Simulation summary

crystal  functional  supersaturation [eV]
CuAlO2 grown at 890 °C (anion share 1, Cu share 1) with Mg at a doping level of 10^17.5 cm⁻³  HSE06 defect energies with PBEsol corrections  -0.414